First-principles data

Within r2SCAN+U, cubic francium fluoride (space group Pm-3m, no. 221) is found to have a density of 7.59 g/cm³.
tetragonal RbAlBr4 (space group I4_1/a, no. 88) was studied in r²SCAN, where its volume equals 36.5 Å³ per atom.
An ultrathin sheet of sudovikovite (platinum diselenide) (2-layer) was studied in optB88-vdW, where its cleavage energy equals 0.45 J/m².
When Sc2O3 (bixbyite, Ia-3) is measured, the static permittivity is 14. Within GGA-PBEsol, rhombohedral scandia (space group R-3c, no. 167) is found to have a static permittivity of 20.4.
A slab cut parallel to the (100) plane of WMo (thickness of about 8 Å, with substitution of the outermost Mo by Re) was studied in GGA-PBEsol, where its work function equals 4.29 eV.
Within r2SCAN+rVV10, rhombohedral NaCa2N (space group R-3m, no. 166) is found to have a volume of 26.8 Å³ per atom.
As measured, BiPdSe (P213) has a density of 9.86 g/cm³ (padmaite). BiPdSe (space group P213) was studied in r²SCAN, where its density equals 9.55 g/cm³, its energy above competing phases equals -25 meV/atom and its cohesive energy equals 3.38 eV/atom.
Within r²SCAN, monoclinic Na5Co3Mn2O10 (space group C2/m, no. 12) is found to have a net moment of 0.00 μB per atom.
Within PBEsol+DMFT at 600 K, paramagnetic, orthorhombic NH4VCl3 (space group Cmcm, no. 63) (double counting: following, kelvin: 600) is found to have a paramagnet's gap by DMFT of 2.4 eV, a paramagnet's largest lasting local moment along one axis by DMFT of 2.9 μB and a largest instantaneous local moment along one axis by DMFT of 3.01 μB.
Within Stillinger-Weber (force field), HgZnS2 (space group P3m1) is found to have a shear modulus (Hill average) of 28.08 GPa, a Young's modulus (Hill average) of 76.04 GPa, an elastic constant C11 of 130.3 GPa, an elastic constant C12 of 67.35 GPa, an elastic constant C13 of 63.89 GPa and an elastic constant C33 of 130.0 GPa.
Within r²SCAN, tetragonal HoZrSb (space group I4/mmm, no. 139) is found to have a density of 8.36 g/cm³, an energy above competing phases of -10 meV/atom and a states at Fermi level of 0.96 per eV per atom.
Within GGA-PBEsol, cubic Laves phase LuFe2 is found to have a mean spin polarisation of a current that phonons alone scatter of -9 %, a largest spin polarisation along any direction of a current that phonons alone scatter of 9 %, a size of the mean spin polarisation of a current that phonons alone scatter of 9 % and a phonon-limited resistivity at 300 K along the best direction of 21.35 μΩ cm.
Within r2SCAN+rVV10, Cs2CuCl7 (space group I4/mmm) is found to have a density of 3.37 g/cm³, an energy above competing phases of -14 meV/atom and a cohesive energy of 2.79 eV/atom.
ThI3Br (space group P41) was studied in r2SCAN+rVV10, where its energy of formation equals -1.53 eV per atom.
CsTbS2 (space group R-3m) was studied in GGA-PBE (remark: 4f moments left out), where its net moment equals 0.00 μB per atom.
Within an optimally tuned hybrid (PBE-based, with a spin-orbit correction), Ba7O2H7Cl3 (space group R3m) is found to have a calculated excess of the least direct gap over the band gap, by the optimally tuned hybrid of 1.08 eV.